MnNi5 (Cm) by DFT (r2SCAN) -> net magnetic moment μ 1.21 μB per atom
amorphous Zr0.9Si0.1O2 on Ga2AsP by r²SCAN with hybrid band edges (remark: a learned potential made the glass; this method failed its lab check) -> conduction band discontinuity (Zr₀.₉Si₀.₁O₂ relative to Ga₂AsP) 1.263 eV, valence band discontinuity (hole barrier) 2.621 eV
monoclinic Gd₃Co₂Ge₄ (C2/m) by DFT (r2SCAN) -> germanium 4s occupation number per atom 1.4, normalized first moment of the occupied Ge 4s projected density of states about EF -8.87 eV, germanium 4p occupation number per atom 2.9, normalized first moment of the occupied Ge 4p projected density of states about EF -2.92 eV
tetragonal Ba₂V₅O₉ (P4/mmm) by r²SCAN+U -> minimum vanadium–oxygen bond distance d_min 1.88 Å, minimum barium–oxygen bond distance d_min 2.77 Å
amorphous W64Y36 by DFT (r2SCAN) (remark: a learned potential made the glass; the alloy has partly unmixed) -> Kubo-Greenwood dc resistivity at T = 300 K 185 uOhm cm
rhombohedral K₂Pb(OH)₆ (R3̄) by DFT (r2SCAN) -> average self-force constant of K 39 N/m, average self-force constant of Pb 371 N/m, average self-force constant of O 330 N/m, average self-force constant of H 253 N/m
monoclinic Mn₂SnS₆ (C2/m), sheet, 2 layers by r²SCAN+rVV10 -> cleaving energy 0.31 J/m2
rhombohedral LuBi₃O₆ (R3̄), O monovacancy, site 18f at 0.02 0.17 0.87 by hybrid DFT (HSE06) (remark: further charges may be stable) -> transition level ε(2+/0) measured from the VBM 2.40 eV, transition level ε(2+/0) measured down from the CBM 1.05 eV
tetragonal MgY₃Al₂ (P4/mmm) by hybrid DFT (HSE06) -> formation energy -0.39 eV/atom
monoclinic Zn₃CdO₂S₂ (C2), +3% biaxial strain in the (001) plane, other dimensions held by DFT (PBEsol) -> theoretical direct band gap 0.676 eV
cubic ZnCoAl₄O₈ (F4̄3m) by PET-OMat-S (machine-learned potential) -> Voigt–Reuss–Hill shear modulus 95.72 GPa, VRH-averaged elastic modulus E 245.7 GPa, c11 271.0 GPa, c12 148.3 GPa, c44 129.0 GPa, Poisson's ratio from the Hill-averaged bulk and shear moduli 0.284
monoclinic Ta₆W (C2/m) by DFT (r2SCAN) -> elastic modulus c11 310 GPa, elastic modulus c12 175 GPa, elastic modulus c13 157 GPa, elastic modulus c22 309 GPa, elastic modulus c23 169 GPa, elastic modulus c33 306 GPa
orthorhombic HfNbO₄ (Cmmm) by r²SCAN+rVV10 -> largest atomic magnetic moment 0.46 Bohr magnetons, Js 0.00 T, FM stabilisation energy against the most favourable competing order -10 meV per magnetic atom
cubic BePo (F4̄3m), (110) slab by r²SCAN+rVV10 -> E_surf 0.48 J/m2
tetragonal Gd₄Te₇ (P4̄m2) by DFT (r2SCAN) -> G-modulus 29 GPa, E 74 GPa
triclinic C₄H₂₂Cl₃O₁₀Pr (P1̄) by r²SCAN+rVV10 -> hole effective mass along a 3.0 m0
tetragonal ZnMnGa₄S₈ (P4̄) by DFT (r2SCAN) -> V/N 21.4 Å3/atom
In2Ga13SbO24 (P1), (01-1) surface by DFT (r2SCAN) -> E_surf 0.69 J/m2
gasparite-(Ce) (CeAsO₄) by r²SCAN+U (remark: without LO-TO splitting) -> ω_max(Γ) 866 1/cm
orthorhombic Hf₃V₄P₄ (Immm) by DFT (r2SCAN) -> optical reflectivity R at 450 nm 50 %, optical reflectivity R at 550 nm 54 %, optical reflectivity R at 633 nm 55 %, optical reflectivity R at 650 nm 55 %
monoclinic GaNbO₄ (C2/m), (010) slab, top layer GaNbO₄, then GaNbO₄ by DFT (r2SCAN) -> occupied surface-state energy relative to the VBM 0.44 eV, lowest empty surface level below the bottom of the conduction band 0.18 eV, tensile surface stress τ averaged over in-plane directions 1.5 N/m
rhombohedral Li₁₂Ge₂S₅ (R3̄m), neutral S monovacancy, S-rich by DFT (r2SCAN) -> E_form 5.16 eV
tetragonal RuCuGa₂ (P4/mmm), (110) slab, 8.8 Å film by TM -> average DOS within approximately ±0.2 eV of the Fermi level 0.473 states/eV per atom
monoclinic InGeF₇ (P2₁), no spin by r²SCAN+U+rVV10 -> V/N 11.9 Å3/atom